First-principles data

CsMgI3 in No. 194 by r²SCAN+rVV10 → magnetic moment 0.00 μB per formula unit
CdPuO4 in No. 65 by DFT-r2SCAN → net moment per formula unit 0.00 μB
CaMgCu2As2 in No. 164 by DFT-r2SCAN → total spin moment 0.00 μB per formula unit
MnCo in No. 221 by DFT-HSE06 → magnetic moment 5.76 μB/formula unit
Mg8NiAl15O32 in No. 166 by DFT-r2SCAN → net moment 3.00 μB/formula unit
FeZnGaGe in No. 102 by DFT-r2SCAN → total magnetic moment 0.00 μB per formula unit
LiGdTe2 in No. 166 by DFT-r2SCAN → net magnetic moment per formula unit 0.00 μB
Mn22FeC6 in Fm-3m by DFT-r2SCAN → total magnetic moment 1.81 μB per formula unit